Within r2SCAN, Ni6CuZn5 (Immm, orthorhombic) is found to have an average partial charge on nickel by Bader partitioning of -0.20 e, an average partial charge on copper by Bader partitioning of -0.02 e and an average partial charge on zinc by Bader partitioning of 0.24 e. BaLaRh2N2 (P-4m2, tetragonal) was studied in r2SCAN, where its real permittivity ε′ at 633 nm equals 3.8 and its imaginary part of the dielectric function at 633 nm equals 7.4. Within r2SCAN, osmium in contact with InGaP2 (001) is found to have an interfacial energy per unit area (γ_int) of 1.51 J/m². Within r2SCAN, CaBi6S4 (P-3m1, trigonal) is found to have a formation energy from the elements of -0.6 eV atom⁻¹. The (0001) surface plane of Na14Mn2O9 (P-3, trigonal) (terminated by 3 Na over 3 O, from the bulk band edges) was studied in HSE06, where its surface electron affinity (EA) equals 0.7 eV. Within MACE-MPA-0 (machine-learned potential), CuSc2InN (P4/mmm, tetragonal) is found to have a lowest optical phonon frequency at Γ (imaginary shown as negative) of 19.07 1/cm. Within r2SCAN, Ba4ZrO6 (R-3c) (at 600 K) is found to have a lattice contribution to the thermal conductivity along a within one grain of size 100 nm of 0.99 W/mK, an intragranular κ_lat along the b axis (grain size 100 nm) of 0.99 W/mK and a phonon thermal conductivity in the c direction inside one 100 nm grain of 1.5 W/mK. Within r2SCAN, Ti2W5 (R-3m, rhombohedral) is found to have a Ti 3d partial density of states at the Fermi level per eV per Ti atom of 0.96 and a W 5d partial density of states at the Fermi level per eV per W atom of 0.53. A F substitutional on O neighboring a W substitutional on Hf in HfZrO4 (Pc, monoclinic) (chemically ordered alloy) was studied in r2SCAN, where its E(3+/2+) - E_VBM equals 2.27 eV, its E(2+/1+) - E_VBM equals 2.54 eV, its E(1+/0) - E_VBM equals 3.71 eV and its E(0/1−) - E_VBM equals 3.87 eV. Within r2SCAN, Zn3Al4 (C2/m, monoclinic) is found to have a real permittivity ε′ at 633 nm of -50 and an imaginary part of the dielectric function at 633 nm of 26. CaV4O9 (P4/n, tetragonal) was studied in r2SCAN+U, where its Ca c-axis RMS displacement at 298 K equals 0.085 Å, its u_rms,⊥c(Ca, 298 K) equals 0.082 Å, its V c-axis RMS displacement at 298 K equals 0.085 Å, its u_rms,⊥c(V, 298 K) equals 0.062 Å, its O c-axis RMS displacement at 298 K equals 0.097 Å and its u_rms,⊥c(O, 298 K) equals 0.090 Å. Within optB88-vdW, C4H10N4O2 (P-1) (at 4 GPa) is found to have a computed direct band gap of 4.916 eV. Ca3Mg7Rh4 (C2/m, monoclinic) was studied in r2SCAN, where its n(Rh 4d) per atom summed over filled states equals 9.1 and its centroid of the occupied Rh 4d PDOS (EF = 0) equals -1.82 eV. Ba3Pd4Sn2 (C2/m, monoclinic) was studied in r2SCAN, where its imaginary part of the interband dielectric function at 3 eV equals 6.9 and its imaginary part of the interband dielectric function at 5 eV equals 5.4. AuS2Br (C2221, orthorhombic) was studied in PET-OMat-S+D3(BJ) (machine-learned potential), where its modulus of rigidity (Hill average) equals 8.22 GPa, its Young's modulus (Voigt–Reuss–Hill average) equals 21.41 GPa and its Poisson's ratio (Voigt–Reuss–Hill average) equals 0.302. K3CrW2O9 (P-3m1) was studied in r2SCAN+U, where its electron eff. mass (ab plane) equals 0.92 m₀ and its electron effective mass along c equals 13 m₀.